First-principles data

Ba2GeS4 (Pnma), (001) surface plane, Ba-terminated, with 2 S beneath by r²SCAN+rVV10 → calculated band gap energy at the crystal face 2.74 eV
Cs2WO4 (Pnma), (101) surface, ending in 2 O over Cs by r²SCAN → calculated band gap energy at the crystal face 4.69 eV
ordered PbZr0.5Ti0.5O3 (P4mm), (110) surface plane, terminated by half a layer of Pb2O2, with ZrTiO4 beneath by r²SCAN → calculated band gap energy at the crystal face 2.80 eV
diamond cubic silicon (Fd-3m), (111) surface plane, Si-terminated, with Si beneath by r²SCAN → calculated band gap energy at the crystal face 0.00 eV
BaY2CuO5 (Y211) (Pnma), (100) surface plane, YO2-terminated, with BaO beneath by r²SCAN → calculated band gap energy at the crystal face 1.15 eV
CdZn2S3 (Cc), (010) surface, ending in CdZnS over S by r²SCAN → calculated band gap energy at the crystal face 2.18 eV
CrP4 (C2/c), (110) surface, ending in half a plane of P over P by r²SCAN → calculated band gap energy at the crystal face 0.15 eV